According to r2SCAN + spin-orbit coupling, La3NS3 (Pnma) has an intrinsic carrier density at 900 K of 8.5e+15 cm⁻³. At the r2SCAN + spin-orbit coupling level, hexagonal Sb2Te (P-3m1) (remark: The undoped crystal's own electrons and holes change the coefficient by 10 μV/K or more up to 10¹⁹ per cm³ at 300 K, up to 10²⁰ at 600 K and up to 10²⁰ at 900 K, and the second set's often at heavier doping and lower temperature too. Those values, of which some even have their sign reversed, hang on the gap, and on giving electrons and holes the same relaxation time. r2SCAN usually makes a gap too narrow) shows an intrinsic carrier density at 300 K of 5.3e+18 cm⁻³, an intrinsic carrier density at 600 K of 3.1e+19 cm⁻³ and an intrinsic carrier density at 900 K of 8.4e+19 cm⁻³. At the HSE06 + spin-orbit coupling level, the strontium cadmium arsenide Sr2CdAs2 (Cmc21) shows an intrinsic carrier density at 600 K of 1.2e+14 cm⁻³ and an intrinsic carrier density at 900 K of 1.2e+16 cm⁻³. According to HSE06 + spin-orbit coupling, Bi4Te3Se3 (Cm) has an intrinsic carrier density at 300 K of 1.5e+17 cm⁻³, an intrinsic carrier density at 600 K of 3.8e+18 cm⁻³ and an intrinsic carrier density at 900 K of 1.5e+19 cm⁻³. At the r2SCAN + spin-orbit coupling level, the indium hafnium sulfide In2HfS3 (P21/m) (remark: The undoped crystal's own electrons and holes change the coefficient by 10 μV/K or more up to 10¹⁹ per cm³ at 300 K, up to 10²⁰ at 600 K and up to 10²⁰ at 900 K, and the second set's often at heavier doping and lower temperature too. Those values, of which some even have their sign reversed, hang on the gap, and on giving electrons and holes the same relaxation time. r2SCAN usually makes a gap too narrow. HSE06 gives these bands a gap of 0.11 eV) shows an intrinsic carrier density at 300 K of 8.6e+18 cm⁻³, an intrinsic carrier density at 600 K of 3.1e+19 cm⁻³ and an intrinsic carrier density at 900 K of 6.6e+19 cm⁻³. According to r2SCAN + spin-orbit coupling, FeSbSe (P21/c) (remark: The undoped crystal's own electrons and holes change the coefficient by 10 μV/K or more up to 10¹⁹ per cm³ at 600 K and up to 10²⁰ at 900 K, and the second set's often at heavier doping and lower temperature too. Those values, of which some even have their sign reversed, hang on the gap, and on giving electrons and holes the same relaxation time. r2SCAN usually makes a gap too narrow) has an intrinsic carrier density at 600 K of 1.2e+18 cm⁻³ and an intrinsic carrier density at 900 K of 2.3e+19 cm⁻³. According to r2SCAN + spin-orbit coupling, Hg4SeS3 (Pmn21) (remark: The undoped crystal's own electrons and holes change the coefficient by 10 μV/K or more up to 10¹⁹ per cm³ at 300 K, up to 10²⁰ at 600 K and up to 10²⁰ at 900 K, and the second set's often at heavier doping and lower temperature too. Those values, of which some even have their sign reversed, hang on the overlap, and on giving electrons and holes the same relaxation time. r2SCAN can close a real gap) has an intrinsic carrier density at 300 K of 1.8e+18 cm⁻³, an intrinsic carrier density at 600 K of 6.1e+18 cm⁻³ and an intrinsic carrier density at 900 K of 1.4e+19 cm⁻³. According to HSE06 + spin-orbit coupling, the magnesium mercury telluride MgHg4Te5 (I-4m2) has an intrinsic carrier density at 300 K of 1.8e+16 cm⁻³, an intrinsic carrier density at 600 K of 4.9e+17 cm⁻³ and an intrinsic carrier density at 900 K of 2.1e+18 cm⁻³. At the HSE06 + spin-orbit coupling level, In2AsP (P-4m2) shows an intrinsic carrier density at 600 K of 2.6e+15 cm⁻³ and an intrinsic carrier density at 900 K of 7.6e+16 cm⁻³. At the r2SCAN + spin-orbit coupling level, Ag2CdSiTeSe3 (Cm) (remark: The undoped crystal's own electrons and holes change the coefficient by 10 μV/K or more up to 10¹⁸ per cm³ at 600 K and up to 10¹⁹ at 900 K, and the second set's often at heavier doping and lower temperature too. Those values, of which some even have their sign reversed, hang on the gap, and on giving electrons and holes the same relaxation time. r2SCAN usually makes a gap too narrow. HSE06 gives these bands a gap of 1.20 eV) shows an intrinsic carrier density at 600 K of 3.4e+16 cm⁻³ and an intrinsic carrier density at 900 K of 6.3e+17 cm⁻³. According to HSE06 + spin-orbit coupling, the silver copper sulfide AgCuS (Pnma) has an intrinsic carrier density at 600 K of 4.9e+14 cm⁻³ and an intrinsic carrier density at 900 K of 5.8e+16 cm⁻³. At the r2SCAN + spin-orbit coupling level, the calcium gallium germanide CaGaGe (P63/mmc) (remark: The undoped crystal's own electrons and holes change the coefficient by 10 μV/K or more up to 10²¹ per cm³ at 300 K, up to 10²¹ at 600 K and up to 10²¹ at 900 K, and the second set's often at heavier doping and lower temperature too. Those values, of which some even have their sign reversed, hang on the overlap, and on giving electrons and holes the same relaxation time. r2SCAN can close a real gap. HSE06 gives these bands no gap) shows an intrinsic carrier density at 300 K of 9.7e+20 cm⁻³, an intrinsic carrier density at 600 K of 1e+21 cm⁻³ and an intrinsic carrier density at 900 K of 1.1e+21 cm⁻³.